Computed values

LiCaUBr6 in P-31c | r²SCAN+U | d_NN(Li–Br): 2.78 angstrom | d_NN(Ca–Br): 2.92 angstrom | d_NN(U–Br): 2.92 angstrom
Co3NiB4 in Cm | r2SCAN meta-GGA | crystallographic density D_x: 7.520 g cm⁻³ | nearest-neighbor distance averaged over all atoms: 1.935 angstrom | unit cell dimension a: 5.745 angstrom | cell length b: 5.978 angstrom | lattice parameter c: 3.862 angstrom | β (conventional cell): 111.8 degrees